Computed values

DFT-LDA run on SiH4 (Cmcm) finished: unit-cell volume (20 atoms) = 133.5 Å³, volume per atom = 6.673 Å³
HISS run on Ca2Na2SeTeF2 (P4mm) finished: conventional cell volume (8 atoms) = 168.4 Å³
PET-OMat-S (machine-learned potential) run on BaMgO2 (Pnma) finished: unit cell volume (Z = 4) = 260.7 Å³
GGA-PBE run on Al3GaSb4 (P-43m) finished: unit-cell volume (8 atoms) = 243.2 Å³
r²SCAN+D3(BJ) run on Ca2Al2Se5 (P-3m1) finished: cell volume (9 atoms) = 230.6 Å³
revPBE+D3(BJ) run on AuCuSn2 (P-3m1) finished: cell volume (4 atoms) = 80.23 Å³
PET-MAD-S 1.6 (machine-learned potential) run on Sc2AlGaN4 (Cm) finished: unit cell volume = 162.2 Å³, number of formula units Z = 2
GGA-PBE run on Si4GeC3 (P-43m) finished: volume of the conventional unit cell = 102.8 Å³, number of formula units Z = 1, volume per atom = 12.85 Å³
Stillinger-Weber (force field) run on Zn2HgSSe2 (Cmc21) finished: cell volume V = 564.4 Å³, number of formula units Z = 4
rev-vdW-DF2 run on Sc2AlInTe6 (Cm) finished: unit cell volume = 606.3 Å³, number of formula units Z = 2
OFR2 run on MnCo3Ga4 (Im-3m) finished: cell volume V = 186.6 Å³, number of formula units Z = 2, volume per atom = 11.66 Å³
GGA-PBEsol run on LiBaAs (P-6m2) finished: conventional cell volume (3 atoms) = 78.77 Å³, volume per atom = 26.26 Å³
GGA-PBE run on 2H-WTe2 finished: volume of the conventional unit cell = 169.1 Å³, number of formula units Z = 2
MACE-MPA-0 (machine-learned potential) run on MoRu2Al (Fm-3m) finished: volume of the conventional unit cell = 228.6 Å³, number of formula units Z = 4, volume per atom = 14.29 Å³
r²SCAN+rVV10 run on CsAuThTe3 (Cmcm) finished: volume of the unit cell (24 atoms) = 868.6 Å³
DFT-LDA run on body-centered cubic V finished: conventional cell volume = 25.06 Å³, number of atoms in the cell = 2
r²SCAN+rVV10 run on Ba3ThSe7 (Imm2) finished: volume of the unit cell = 693.4 Å³, number of atoms in the cell = 22
r²SCAN run on NaZrVO5 (C2/c) finished: unit cell volume = 446.4 Å³, number of formula units Z = 4
AM05 run on Hg3Se2Te (Imm2) finished: conventional cell volume = 373.7 Å³, number of formula units Z = 2
r²SCAN run on NbPtAl (Cmcm) finished: unit cell volume (24 atoms) = 376.8 Å³
r²SCAN run on CuHfVO5 (C2/m) finished: conventional cell volume = 444.8 Å³, number of formula units Z = 4
PET-OMat-S (machine-learned potential) run on Ti5Nb (Cmmm) finished: unit cell volume = 209.0 Å³, number of formula units Z = 2
rev-vdW-DF2 run on ordered GeS0.5Se0.5 (P21/m) finished: unit cell volume (8 atoms) = 177.4 Å³, volume per atom = 22.17 Å³
GGA-PBE run on Cd2SnMgO4 (Pmm2) finished: unit cell volume (8 atoms) = 130.4 Å³
r²SCAN run on Sc8P3NSe3 (R-3m) finished: unit-cell volume (hexagonal axes) = 887.4 Å³, number of formula units Z = 3, volume per atom = 19.72 Å³
PET-OMat-S (machine-learned potential) run on Th2BiN2 (I4/mmm) finished: volume of the unit cell (10 atoms) = 236.5 Å³
r²SCAN run on MnPtF6 (C2/m) finished: conventional cell volume = 814.4 Å³, number of formula units Z = 4
PET-MAD-S 1.6+D3(BJ) (machine-learned potential) run on InAlSb2 (F-43m) finished: unit-cell volume = 2024 Å³, number of formula units Z = 16
r²SCAN run on PdSnSb (P21/c) finished: cell volume V (12 atoms) = 275.6 Å³
PET-OMat-S (machine-learned potential) run on ZnHgS2 (P-4m2) finished: unit cell volume = 93.41 Å³, number of atoms in the cell = 4
r²SCAN run on Si5Ge4Sn (Imm2) finished: cell volume = 448.5 Å³, number of formula units Z = 2, volume per atom = 22.43 Å³
rVV10 run on ZrPt2SSe5 (P3m1) finished: unit cell volume = 205.2 Å³, number of formula units Z = 1, volume per atom = 22.79 Å³